First-principles data

At the PBEsol level, tetragonal Br$_2$Cl$_4$CsHfRb in I-4m2 (remark: doubtful: the cell and its end members may not have kept one structure) shows a mixing energy relative to Rb$_2$HfCl$_4$Br$_2$ and Cs$_2$HfCl$_4$Br$_2$ in the I4/mmm structure of 1.340 meV per atom.